{"compound": "Bi4 Ni3 Zr3", "space_group": "I-43d", "method": "r²SCAN", "density [g/cc]": 10.58, "decomposition energy (negative if stable) [meV/atom]": 65, "cohesive energy per atom [eV/atom]": 4.39}
{"compound": "Cd2 Cl2 Cs3 F5", "space_group": "I4/mmm", "method": "r²SCAN", "density [g/cc]": 4.82, "decomposition energy (negative if stable) [meV/atom]": 18, "cohesive energy per atom [eV/atom]": 3.42}
{"compound": "Al1 C1 Ni3", "space_group": "Pm-3m", "method": "r²SCAN", "density [g/cc]": 6.84, "decomposition energy (negative if stable) [meV/atom]": 164, "cohesive energy per atom [eV/atom]": 5.21, "DOS at the Fermi level [per eV per atom]": 0.39}
{"compound": "Li5 Sc3", "space_group": "P4/mmm", "method": "r²SCAN", "density [g/cc]": 1.58, "cohesive energy per atom [eV/atom]": 2.43, "DOS at the Fermi level [per eV per atom]": 0.414}